First-principles data

With DFT (r2SCAN), we obtain for the H interstitial in rhodium zinc tin boride (Rh18Zn10SnB8) (P4/mbm, No. 127) a ΔV_rel(H_i) of 3.9 Å^3 and a change in total cell magnetisation on addition of one hydrogen atom of 0.00 μ_B.